DFT results

According to PET-OMat-S (machine-learned potential), antifluorite sodium selenide [Fm-3m] ((110)-plane biaxial strain: -1%) has an energy relative to the unstrained cell of 0.704 meV/atom and a mean in-plane stress, positive in tension of -0.432 GPa.

At the DFT (r2SCAN) level, Hf5NbC6 [C2/m] (-2% biaxial strain in the (001) plane) (remark: doubtful) shows an energy relative to the unstrained cell of 19.19 meV/atom.

According to DFT-PBE, zinc-blende ZnS ((001)-plane biaxial strain: +2%) has an energy relative to the unstrained cell of 3.882 meV/atom and a mean in-plane stress, positive in tension of 1.675 GPa.

At the DFT-PBEsol level, lithium calcium germanate [I-42m] ((001) in-plane biaxial strain of +4.5%, no out-of-plane cell relaxation) shows an energy relative to the unstrained cell of 31.03 meV/atom and a mean in-plane stress, positive in tension of 9.110 GPa.

At the DFT-PBEsol level, gamma-Si3N4 [Fd-3m] (+0.75% biaxial strain in the (001) plane) shows an energy relative to the unstrained cell of 1.714 meV/atom and a mean in-plane stress, positive in tension of 4.276 GPa.

According to PET-OMat-S+D3(BJ) (machine-learned potential), 2H-tin disulfide [P-3m1] ((0001)-plane biaxial strain: +1%) has an energy relative to the unstrained cell of 1.915 meV/atom and a mean in-plane stress, positive in tension of 1.283 GPa.

At the PET-OMAD-S (machine-learned potential) level, beta-cristobalite SiO2 [I-42d] (+3% biaxial strain in the (001) plane, other dimensions held) shows an energy relative to the unstrained cell of 3.624 meV/atom and a mean in-plane stress, positive in tension of 1.205 GPa.

According to optB88-vdW, ordered Sn0.25Si0.75 [Fmm2] ((001)-plane biaxial strain: -0.5%) has an energy relative to the unstrained cell of 0.488 meV/atom and a mean in-plane stress, positive in tension of -0.613 GPa.

According to PET-OMat-S (machine-learned potential), Ti2CSn MAX phase (under uniaxial strain of +2% in the [0001] direction, other dimensions fixed) has an energy relative to the unstrained cell of 4.554 meV/atom and a uniaxial stress, positive in tension of 4.644 GPa.

According to Vashishta (force field), indium phosphide (under uniaxial strain of +2% in the [111] direction, other dimensions fixed) has an energy relative to the unstrained cell of 3.759 meV/atom and a uniaxial stress, positive in tension of 2.357 GPa.

According to PET-OMAD-S (machine-learned potential), niobium (under uniaxial strain of -1% in the [110] direction) has an energy relative to the unstrained cell of 0.304 meV/atom and a uniaxial stress, positive in tension of -0.543 GPa.

According to DFT (r2SCAN), rock-salt lithium chloride ((110)-plane biaxial strain: +1.5%) has an energy relative to the unstrained cell of 1.739 meV/atom and a mean in-plane stress, positive in tension of 1.228 GPa.

At the revPBE level, ZnHgSSe [Pmm2] ((001)-plane biaxial strain: +1.5%) shows an energy relative to the unstrained cell of 1.840 meV/atom and a mean in-plane stress, positive in tension of 0.787 GPa.

At the PET-MAD-S 1.6 (machine-learned potential) level, B1 yttrium monoselenide ((001)-plane biaxial strain: +2%) shows an energy relative to the unstrained cell of 11.61 meV/atom and a mean in-plane stress, positive in tension of 3.777 GPa.

At the PET-MAD-S 1.6 (machine-learned potential) level, marcasite-type RuAs2 [Pnnm] (+2% biaxial strain in the (001) plane) shows an energy relative to the unstrained cell of 15.23 meV/atom and a mean in-plane stress, positive in tension of 6.890 GPa.

At the EAM (force field) level, CoNiCu [P3m1] (-0.8% uniaxial strain along [11-20]) shows an energy relative to the unstrained cell of 0.452 meV/atom and a uniaxial stress, positive in tension of -1.640 GPa.

According to LDA+SOC, rock-salt BaSe [Fm-3m] (-3% uniaxial strain along [111], other dimensions held) has an energy relative to the unstrained cell of 6.372 meV/atom and a uniaxial stress, positive in tension of -1.974 GPa.

According to GFN1-xTB (tight binding), rock-salt lead selenide ((001) in-plane biaxial strain of +2.25%, no out-of-plane cell relaxation) has an energy relative to the unstrained cell of 22.28 meV/atom and a mean in-plane stress, positive in tension of 5.766 GPa.

According to SevenNet-l3i5 (machine-learned potential), α-Sn [Fd-3m] (-1.2% biaxial strain in the (111) plane) has an energy relative to the unstrained cell of 0.915 meV/atom and a mean in-plane stress, positive in tension of -0.335 GPa.

At the DFT-PBE level, Fe5CoB6 [Amm2] ((100)-plane biaxial strain: +1.2%) (remark: doubtful) shows an energy relative to the unstrained cell of 2.214 meV/atom.

At the PET-OMat-S (machine-learned potential) level, wurtzite silicon carbide ((0001)-plane biaxial strain: +1.6%) shows an energy relative to the unstrained cell of 9.430 meV/atom and a mean in-plane stress, positive in tension of 8.706 GPa.

According to GFN1-xTB (tight binding), gallium arsenide (applied [110]–[001] shear of +0.75%) has an energy relative to the unstrained cell of 0.146 meV/atom and a shear stress of 0.263 GPa.

At the PET-OMAD-S (machine-learned potential) level, Sc2AlN3 [I4/mmm] (+4.5% uniaxial strain along [001]) shows an energy relative to the unstrained cell of 18.00 meV/atom and a uniaxial stress, positive in tension of 11.58 GPa.

At the revPBE+D3(BJ) level, SnGeSSe3 [P3m1] (+2% uniaxial strain along [1-100], other dimensions held) (remark: doubtful: it relaxed to a cell whose proportions differ from the given one's by over 8%) shows an energy relative to the unstrained cell of 3.139 meV/atom and a uniaxial stress, positive in tension of 2.184 GPa.

According to PET-MAD-S 1.6 (machine-learned potential), ordered Mg0.5Zn0.5O [R-3m] ((0001) in-plane biaxial strain of +4.5%, no out-of-plane cell relaxation) has an energy relative to the unstrained cell of 46.27 meV/atom and a mean in-plane stress, positive in tension of 15.78 GPa.

According to GFN1-xTB (tight binding), GeSi3 [Fmm2] (+2% uniaxial strain along [100], other dimensions held) has an energy relative to the unstrained cell of 4.084 meV/atom and a uniaxial stress, positive in tension of 2.692 GPa.

According to PET-OMat-S (machine-learned potential), aluminum arsenide (under uniaxial strain of -3% in the [111] direction, other dimensions fixed) has an energy relative to the unstrained cell of 9.163 meV/atom and a uniaxial stress, positive in tension of -4.228 GPa.

At the PET-MAD-S 1.6 (machine-learned potential) level, SrMg2N2 [P-3m1] (-1.6% uniaxial strain along [11-20]) shows an energy relative to the unstrained cell of 2.017 meV/atom and a uniaxial stress, positive in tension of -2.795 GPa.

At the PBE+D4 level, cadmium chloride [R-3m] (under uniaxial strain of +1.6% in the [11-20] direction) shows an energy relative to the unstrained cell of 0.824 meV/atom and a uniaxial stress, positive in tension of 0.641 GPa.

At the DFT-PBE level, ordered Sc0.5Al0.5N [P-4m2] ((001)-plane biaxial strain: -0.8%) shows an energy relative to the unstrained cell of 1.023 meV/atom and a mean in-plane stress, positive in tension of -1.518 GPa.

At the GFN1-xTB (tight binding) level, gallium nitride (under uniaxial strain of -1% in the [0001] direction) shows an energy relative to the unstrained cell of 0.750 meV/atom and a uniaxial stress, positive in tension of -1.843 GPa.

According to PBE+D3(BJ), MoReS4 [Pm] ((001)-plane biaxial strain: +3%) has an energy relative to the unstrained cell of 15.54 meV/atom and a mean in-plane stress, positive in tension of 4.291 GPa.